DFT results

Crystal & Space group & Case & Theory & Lowest optical phonon frequency at Γ (imaginary shown as negative) [cm-1] \\
\hline
Ir2Ni & P-3m1 & - & MACE-MPA-0 (machine-learned potential) & 89.88 \\
In3Ga5As7Sb & Pm & - & PET-OMat-S (machine-learned potential) & 25.88 \\
4H-SiC & - & +3% shear deformation between [0001] and [1-100] & HSE06 & 198.0 \\
SrCaIr2Fe2Si4 & No. 21 & - & PBEsol & 110.7 \\